First-principles data

## InF (space group P4/nmm)
r2SCAN+rVV10 results
VLT (10 nm film): 25 %
hyperbolic bandwidth: 0.67 eV
mean imaginary part of the interband dielectric function from 800 to 2500 nm: 0.02